Q: What does PBEsol+DMFT at 600 K with a fixed double counting, paramagnetic give for MnFe₂P₃ (Pnma, no. 62) (double counting: fixed, bands: pbesol, kelvin: 600)?
A: The DMFT bandgap E_g in the PM phase is 0.0 eV, the maximum persistent local magnetic moment along one axis in the paramagnetic state (DMFT) is 1.28 μ_B and the max. local √⟨m_z²⟩ (DMFT) is 2.20 μ_B.

Task: estimate the PBEsol+DMFT at 600 K, paramagnetic result for Ti₆V₆N₁₁ (C2/m, no. 12) (double counting: following, bands: pbesol, kelvin: 600).
Answer: DMFT bandgap E_g in the PM phase 0.0 eV

Q: What does PBEsol+DMFT at 600 K with a fixed double counting, paramagnetic give for FeBeB (Cmcm, no. 63)?
A: The DMFT bandgap E_g in the PM phase is 0.0 eV, the DMFT mass enhancement is 1.97, the DMFT Sommerfeld coefficient per mole of formula units is 11.7 mJ/(mol K²), the max. local √⟨m_z²⟩ (DMFT) is 1.72 μ_B and the long-lived local magnetic moment (DMFT) is 0.55 μ_B.

Task: estimate the r2SCAN+DMFT at 600 K with a fixed double counting, paramagnetic result for CaLa₂Fe₃Ru₃Si₆ (I4̄m2, no. 119) (double counting: fixed, bands: r2scan, kelvin: 600).
Answer: DMFT bandgap E_g in the PM phase 0.0 eV, maximum persistent local magnetic moment along one axis in the paramagnetic state (DMFT) 0.88 μ_B and max. local √⟨m_z²⟩ (DMFT) 1.91 μ_B

Task: estimate the PBEsol+DMFT at 600 K with a fixed double counting, paramagnetic result for Fe2NiB (Pnma).
Answer: DMFT bandgap E_g in the PM phase 0.0 eV, DMFT mass enhancement 2.60, DMFT Sommerfeld coefficient per mole of formula units 50.5 mJ/(mol K²), max. local √⟨m_z²⟩ (DMFT) 2.11 μ_B and maximum persistent local magnetic moment along one axis in the paramagnetic state (DMFT) 1.24 μ_B

Q: What does r2SCAN+DMFT at 600 K with a fixed double counting, paramagnetic give for Co₃Al₂B₂ (Cmmm, no. 65)?
A: The DMFT bandgap E_g in the PM phase is 0.0 eV, the DMFT mass enhancement is 1.35, the DMFT Sommerfeld coefficient per mole of formula units is 13.2 mJ/(mol K²), the DMFT local moment μ_loc (instantaneous) is 1.36 μ_B and the long-lived local magnetic moment (DMFT) is 0.20 μ_B.

Task: estimate the r2SCAN+DMFT at 600 K with a fixed double counting, paramagnetic result for Y₅ThCo₃C₆ (Imm2, no. 44) (double counting: fixed, bands: r2scan, kelvin: 600).
Answer: DMFT bandgap E_g in the PM phase 0.0 eV, maximum persistent local magnetic moment along one axis in the paramagnetic state (DMFT) 1.12 μ_B and max. local √⟨m_z²⟩ (DMFT) 1.69 μ_B

Task: estimate the PBEsol+DMFT at 600 K with a fixed double counting, paramagnetic result for Nb₃S₂ (I4/mmm, no. 139).
Answer: DMFT bandgap E_g in the PM phase 0.0 eV, DMFT mass enhancement 1.09, DMFT Sommerfeld coefficient per mole of formula units 4.6 mJ/(mol K²), DMFT local moment μ_loc (instantaneous) 1.693 μ_B and long-lived local magnetic moment (DMFT) 0.08 μ_B

Q: What does r2SCAN+DMFT at 600 K with a fixed double counting, paramagnetic give for Nb₂V₂CoNi (Amm2, no. 38)?
A: The DMFT bandgap E_g in the PM phase is 0.0 eV, the DMFT mass enhancement is 1.23, the DMFT Sommerfeld coefficient per mole of formula units is 16.5 mJ/(mol K²), the max. local √⟨m_z²⟩ (DMFT) is 1.87 μ_B and the maximum persistent local magnetic moment along one axis in the paramagnetic state (DMFT) is 0.24 μ_B.

Q: What does PBEsol+DMFT at 600 K with a fixed double counting, paramagnetic give for CoPdCu₃Zn₃ (R3m, no. 160) (double counting: fixed, bands: pbesol, kelvin: 600)?
A: The DMFT bandgap E_g in the PM phase is 0.0 eV, the DMFT mass enhancement is 1.60, the DMFT Sommerfeld coefficient per mole of formula units is 19.0 mJ/(mol K²), the maximum persistent local magnetic moment along one axis in the paramagnetic state (DMFT) is 0.60 μ_B and the max. local √⟨m_z²⟩ (DMFT) is 1.42 μ_B.

Task: estimate the r2SCAN+DMFT at 600 K with a fixed double counting, paramagnetic result for Zr₄Mn (I4/m, no. 87) (double counting: fixed, bands: r2scan, kelvin: 600).
Answer: DMFT bandgap E_g in the PM phase 0.0 eV, DMFT mass enhancement 1.12, DMFT Sommerfeld coefficient per mole of formula units 18.2 mJ/(mol K²), maximum persistent local magnetic moment along one axis in the paramagnetic state (DMFT) 0.43 μ_B and max. local √⟨m_z²⟩ (DMFT) 1.90 μ_B

Task: estimate the PBEsol+DMFT at 600 K with a fixed double counting, paramagnetic result for Zr₁₀MoBi₅ (I422, no. 97).
Answer: DMFT bandgap E_g in the PM phase 0.0 eV, DMFT mass enhancement 1.01, DMFT Sommerfeld coefficient per mole of formula units 39.2 mJ/(mol K²), max. local √⟨m_z²⟩ (DMFT) 1.77 μ_B and maximum persistent local magnetic moment along one axis in the paramagnetic state (DMFT) 0.10 μ_B

Q: What does PBEsol+DMFT at 600 K with U = 6.5 eV and a fixed double counting, paramagnetic give for Ca₂CuNiN₂ (P4₂/mnm, no. 136) (u: 6.5, double counting: fixed, bands: pbesol, kelvin: 600)?
A: The DMFT bandgap E_g in the PM phase is 0.0 eV, the maximum persistent local magnetic moment along one axis in the paramagnetic state (DMFT) is 0.65 μ_B and the max. local √⟨m_z²⟩ (DMFT) is 1.09 μ_B.

Q: What does r2SCAN+DMFT at 600 K with a fixed double counting, paramagnetic give for G-phase Ta₆Co₁₆Si₇?
A: The DMFT bandgap E_g in the PM phase is 0.0 eV, the DMFT mass enhancement is 1.32, the DMFT Sommerfeld coefficient per mole of formula units is 72.9 mJ/(mol K²), the DMFT local moment μ_loc (instantaneous) is 1.369 μ_B and the long-lived local magnetic moment (DMFT) is 0.18 μ_B.

Task: estimate the r2SCAN+DMFT at 600 K with a fixed double counting, paramagnetic result for D019 TiCo₃ (P6₃/mmc, no. 194) (double counting: fixed, bands: r2scan, kelvin: 600).
Answer: DMFT bandgap E_g in the PM phase 0.0 eV, DMFT mass enhancement 1.39, DMFT Sommerfeld coefficient per mole of formula units 17.4 mJ/(mol K²), maximum persistent local magnetic moment along one axis in the paramagnetic state (DMFT) 0.25 μ_B and max. local √⟨m_z²⟩ (DMFT) 1.59 μ_B

Q: What does r2SCAN+DMFT at 600 K with a fixed double counting, paramagnetic give for ZrFe₂Co₂Al₈ (P4/nmm, no. 129) (double counting: fixed, bands: r2scan, kelvin: 600)?
A: The DMFT bandgap E_g in the PM phase is 0.0 eV, the maximum persistent local magnetic moment along one axis in the paramagnetic state (DMFT) is 0.90 μ_B and the max. local √⟨m_z²⟩ (DMFT) is 1.84 μ_B.

Task: estimate the r2SCAN+DMFT at 600 K with a fixed double counting, paramagnetic result for Hf₂TiC₃ (Immm, no. 71) (double counting: fixed, bands: r2scan, kelvin: 600).
Answer: DMFT bandgap E_g in the PM phase 0.0 eV, DMFT mass enhancement 1.02, DMFT Sommerfeld coefficient per mole of formula units 1.8 mJ/(mol K²), long-lived local magnetic moment (DMFT) 0.01 μ_B and DMFT local moment μ_loc (instantaneous) 1.458 μ_B

Q: What does r2SCAN+DMFT at 600 K with a fixed double counting, paramagnetic give for marcasite-type nickel diselenide (Pnnm, no. 58) (double counting: fixed, bands: r2scan, kelvin: 600)?
A: The DMFT bandgap E_g in the PM phase is 0.0 eV, the maximum persistent local magnetic moment along one axis in the paramagnetic state (DMFT) is 0.43 μ_B and the max. local √⟨m_z²⟩ (DMFT) is 1.12 μ_B.

Task: estimate the r2SCAN+DMFT at 600 K with a fixed double counting, paramagnetic result for D03 FeCo₃ (double counting: fixed, kelvin: 600).
Answer: DMFT bandgap E_g in the PM phase 0.0 eV, maximum persistent local magnetic moment along one axis in the paramagnetic state (DMFT) 2.20 μ_B and max. local √⟨m_z²⟩ (DMFT) 2.58 μ_B